Task: estimate the r2SCAN result for VWMo6 in P4/mmm.
Answer: shear modulus G 125 GPa, Young's modulus of elasticity 325 GPa, Poisson ratio (ν) 0.30, density 10.9 g/cc, bulk modulus 270 GPa and A^U 0.25

Task: estimate the r2SCAN result for Al2 Rh4 Sc1 Zn1 in P4/mmm, #123.
Answer: DOS at the Fermi level 0.18 per eV per atom

Q: What does r2SCAN give for antiperovskite Mg3AsN?
A: The nearest-neighbour bond length d(Mg–N) is 2.10 angstrom and the nearest-neighbour bond length d(Mg–As) is 2.97 angstrom.

Task: estimate the r2SCAN result for Fe4 Zn1 Zr5 in P4/mmm, #123.
Answer: absorptive part of the interband relative permittivity at 0.5 eV 66, absorptive part of the interband relative permittivity at 0.75 eV 47, absorptive part of the interband relative permittivity at 1 eV 45, absorptive part of the interband relative permittivity at 1.25 eV 37, absorptive part of the interband relative permittivity at 1.5 eV 28 and absorptive part of the interband relative permittivity at 2 eV 21

Task: estimate the r2SCAN result for Ag substituting for Ir (site 2 of 3) in W2Ir5Pt in Amm2 (1 in 20).
Answer: cell length a 4.428 angstrom, b lattice parameter 5.538 angstrom, c-axis lattice parameter 9.557 angstrom, average nearest-neighbor distance at the 12-coordinate dopant site 2.777 angstrom and relative change in mean atomic volume 0.512 %

Task: estimate the r2SCAN+rVV10 result for AlTi4Te8 in F-43m.
Answer: 3p-projected electron count per Al site in the occupied bands 1.8, 3d-projected electron count per Ti site in the occupied bands 2.8, centre of gravity of the occupied Ti 3d states with respect to the top of the valence band -1.82 eV, 5s-projected electron count per Te site in the occupied bands 1.8, centre of gravity of the occupied Te 5s states with respect to the top of the valence band -11.15 eV and 5p-projected electron count per Te site in the occupied bands 4.5

Q: What does r2SCAN+D3(BJ) give for Bi1 I2 O2 Y1 in P4mm, #99 (+1% biaxial strain in the (001) plane)?
A: The lowest zone-center optical phonon frequency (negative if imaginary) is 43.13 1/cm.

Task: estimate the PBEsol+SOC result for a sheet of MnC2O6 in R-3 (1 layer).
Answer: surface ionization potential 7.59 eV

Task: estimate the HSEsol result for an Au1 Cs1 H3(100) slab in I4/mmm, #139 (6.2 Å film).
Answer: theoretical band gap 4.35 eV

Q: What does HSE06 give for H12 Li4 N6 Zn1 in C222_1, #20?
A: The theoretical smallest valence-to-conduction band separation at the same k-point is 4.39 eV and the theoretical band gap with SOC is 4.39 eV.

Q: What does r2SCAN give for Ga1 Sr6 Zn5 in Cmmm, #65?
A: The L* is 83, the CIELAB a* is 0.00, the CIELAB b* is 0.00 and the CIELAB chroma C* is 0.00.

Q: What does r2SCAN give for Bi1 Sn1 Ti6 in Pm-3, #200?
A: The nearest-neighbour spacing d(Ti–Ti) is 2.60 angstrom, the nearest-neighbour bond length d(Ti–Sn) is 2.95 angstrom and the nearest-neighbour bond length d(Ti–Bi) is 2.97 angstrom.

Task: estimate the optPBE-vdW result for Fe5 Mn1 Pd2 in I4/mmm, #139.
Answer: net spin moment 2.14 Bohr magnetons per atom

Task: estimate the r2SCAN+rVV10 and r2SCAN result for C3H5NO2SZn in P2_12_12_1, #19.
Answer: electron Fröhlich parameter αe 4.47, electron polaron binding energy 134 meV, hole Fröhlich coupling constant 4.55, binding energy E_pol of a hole polaron 135 meV and polaron-renormalized hole effective mass 6.4 m_0

Task: estimate the r2SCAN result for the 193Ir Mössbauer spectrum of Au1 Ir2 Y4 in R-3m, #166.
Answer: Ir Mössbauer shift δ (w.r.t. Ir metal) 2.21 mm/s

Task: estimate the r2SCAN+rVV10 with HSE06 band edges result for rhombohedral ZnSnF6(01-12) on TiO2(101) [I4_1/amd].
Answer: valence band step from the substrate to the film -2.35 eV and conduction band step from the substrate to the film 0.38 eV

Task: estimate the MACE-MPA-0 (machine-learned potential) result for Ca5 Sr1 Te6 in C2/m, #12.
Answer: lowest zone-center optical phonon frequency (negative if imaginary) 64.69 1/cm

Task: estimate the PBE0 result for the F(i)–Mg(Zn) center in Ga1 In1 O4 Zn1 in P2/m, #10 (an ordered alloy) (remark: Mg_Zn–F_i(+1) can rearrange into a lower defect; Mg_Zn–F_i can rearrange into a lower defect; the host may rearrange around Mg_Zn–F_i(+1)).
Answer: (2+/+) double donor level above the valence band 0.41 eV and (+/0) donor level above the valence band 0.79 eV

Task: estimate the r2SCAN+rVV10 result for the hexagonal La(0001)/monoclinic Ba2ZnO3(001) interface (remark: this method failed a lab check: work of separation).
Answer: work of interfacial separation 1.19 J/m^2

Task: estimate the r2SCAN+rVV10 result for amorphous Si59B41 oxynitride with 21% N (remark: a learned potential made the glass).
Answer: density 2.201 g/cc, Young's modulus of elasticity 68.606 GPa, average cation coordination 3.535, average nearest-neighbor bond length 1.562 angstrom and energy of formation ΔEf -2.342 eV/atom

Q: What does r2SCAN+U give for Ba4 Ce1 O12 Pu3 in Cm, #8?
A: The Pu-projected spin moment magnitude from a calculation with spin-orbit coupling is 3.38 μB and the total spin magnetization with SOC is 11.52 μB per formula unit.

Q: What does PET-MAD-S 1.6 (machine-learned potential) give for PbHgS2 in I-42d?
A: The lowest zone-center optical phonon frequency (negative if imaginary) is 24.16 1/cm.

Q: What does PBEsol give for ZrGeO4 in I41/a (at 15 GPa)?
A: The B0 is 288 GPa.
In the lab, ZrGeO4 (I41/a) at ambient pressure shows a bulk modulus of 238 GPa.

Task: estimate the r2SCAN result for MnFe2Pt9 in P4/mmm (remark: metallic, and in good metals electrons carry most of the heat).
Answer: ratio of bulk to shear moduli (K/G) 2.59, longitudinal sound velocity 4.50 km s⁻¹, transverse sound velocity 2.27 km s⁻¹, average acoustic velocity 2.55 km s⁻¹, Debye temp. 309 K and amorphous limit of the lattice thermal conductivity 0.84 W/m·K